Computed values

γ-eucryptite (LiAlSiO4) [Pc] by r²SCAN (remark: signs depend on the cell's orientation) => piezoelectric charge constant (d<sub>31</sub>) -1.5 pC/N, piezoelectric charge constant (d<sub>32</sub>) -0.6 pC/N, piezoelectric charge constant (d<sub>33</sub>) 1.3 pC/N, piezoelectric charge constant (d<sub>35</sub>) -0.3 pC/N
SrBiO<sub>2</sub>(NO<sub>3</sub>) [#8] by r²SCAN (remark: signs depend on the cell's orientation) => piezoelectric charge constant (d<sub>11</sub>) -1.1 pC/N, piezoelectric charge constant (d<sub>12</sub>) 0.1 pC/N, piezoelectric charge constant (d<sub>13</sub>) 1.5 pC/N, piezoelectric charge constant (d<sub>15</sub>) 2.5 pC/N, piezoelectric charge constant (d<sub>24</sub>) -1.5 pC/N, piezoelectric charge constant (d<sub>26</sub>) -2.3 pC/N